{"compound": "MgLa2Ga3", "space_group": "P4/mmm, no. 123", "method": "PBEsol", "cell volume V (6 atoms) [Å³]": 137.0}
{"compound": "Ga2CO", "space_group": "P-6m2, no. 187", "method": "LDA", "cell volume V [Å³]": 45.12, "number of atoms in the cell": 4, "volume per atom [Å³]": 11.28}
{"compound": "Cs6Ni3As2P4", "space_group": "Cmcm, no. 63", "method": "r²SCAN", "cell volume V [Å³]": 1855, "number of atoms in the cell": 60, "volume per atom [Å³]": 30.91}
{"compound": "Cs3MnF5", "space_group": "P4/mmm, no. 123", "method": "r2SCAN+U", "cell volume V (Z = 1) [Å³]": 193.0, "volume per atom [Å³]": 21.44}